First-principles data

compound; symmetry; system; functional; remark; result
Ruddlesden–Popper Sr3V2O7; I4/mmm; K substitutional on Sr (9-fold site), 1/12 substitution; r2SCAN; -; "DOS within ~0.4 eV of EF 0.268 states/eV per atom; spin polarisation of the electronic states near the Fermi level 87.68 %; net spin magnetisation per cell 6.949 μ_B; maximum local spin moment 0.828 μ_B"
La6YS8; I4/mmm; neutral La vacancy, 30-atom cell; r2SCAN+D3(BJ)-ATM; doubtful; DOS within ~0.4 eV of EF 0.372 states/eV per atom